DFT (r2SCAN) predicts that RhPd9Cu2 [P4/mmm] has a conventional cell volume (Z = 1) of 172.3 Å³. r²SCAN+D4 predicts that orthorhombic HgILuS [Pmmn] has a conventional cell volume of 270.8 Å³, a number of atoms in the cell of 8 and a volume per atom of 33.85 Å³.